DFT results

monoclinic CdAt3 (C2) by PET-MAD-S 1.6 (machine-learned potential) => frequency of the lowest Γ-point optical mode (negative values denote imaginary frequencies) 23.46 cm^-1
WAlO4 (Cmmm) by GGA-PBEsol => frequency of the lowest Γ-point optical mode (negative values denote imaginary frequencies) 150.2 cm^-1
trigonal GaIn2N2As (P3m1) by PET-OMat-S (machine-learned potential) => frequency of the lowest Γ-point optical mode (negative values denote imaginary frequencies) 55.43 cm^-1
cubic GaCo4Y (F-43m) by GGA-PBEsol => frequency of the lowest Γ-point optical mode (negative values denote imaginary frequencies) 109.7 cm^-1
tetragonal RbCl2 (I4/mmm) by r²SCAN+D4 => frequency of the lowest Γ-point optical mode (negative values denote imaginary frequencies) 26.81 cm^-1, average ε∞ 2.994, long-wavelength index of refraction (isotropic average) 1.730, Δn (ne − no) 0.699
Sr6SSe3Te2 (C2/m) by r²SCAN => frequency of the lowest Γ-point optical mode (negative values denote imaginary frequencies) 51.34 cm^-1, isotropic average of the lattice thermal conductivity tensor at 300 K 3.973 W/m·K, orientation-averaged phonon thermal conductivity at 300 K for isotopically pure material 4.029 W/m·K
antipolar orthorhombic ZrO2 by r²SCAN => frequency of the lowest Γ-point optical mode (negative values denote imaginary frequencies) 102.5 cm^-1, average ε∞ 5.082, long-wavelength index of refraction (isotropic average) 2.254 [experiment: ZrO2 (cubic, Fm-3m): refractive index = 2.15 (single crystal, at 589 nm); ZrO2 (phase not stated): electronic permittivity = 4.8 (from refractive index squared)]
tetragonal Al2ZnW (I-4m2) by HISS => frequency of the lowest Γ-point optical mode (negative values denote imaginary frequencies) 148.2 cm^-1
PbGeAs2 (I-42d), on the lattice of CdGeAs2 by GGA-PBEsol => frequency of the lowest Γ-point optical mode (negative values denote imaginary frequencies) -71.91 cm^-1
rhombohedral ScI3 (R-3), +3% isotropic strain within the (0001) plane by DFT-LDA => frequency of the lowest Γ-point optical mode (negative values denote imaginary frequencies) 42.60 cm^-1
tetragonal Pd2SrGeP (I4mm) by r²SCAN => frequency of the lowest Γ-point optical mode (negative values denote imaginary frequencies) 62.88 cm^-1
cubic Al2Mg6N (Fm-3m), in the Mg6In2N lattice by r²SCAN => frequency of the lowest Γ-point optical mode (negative values denote imaginary frequencies) 106.0 cm^-1
orthorhombic Co2W (Immm) by PET-OMat-S (machine-learned potential) => frequency of the lowest Γ-point optical mode (negative values denote imaginary frequencies) 134.5 cm^-1
tetragonal Cu8Cr (I4/mmm) by MACE-MPA-0 (machine-learned potential) => frequency of the lowest Γ-point optical mode (negative values denote imaginary frequencies) 131.5 cm^-1
monoclinic Sn4AsI5 (C2/m) by r²SCAN => frequency of the lowest Γ-point optical mode (negative values denote imaginary frequencies) -45.40 cm^-1
HfZrN (P3m1) by PET-OMat-S (machine-learned potential) => frequency of the lowest Γ-point optical mode (negative values denote imaginary frequencies) 126.2 cm^-1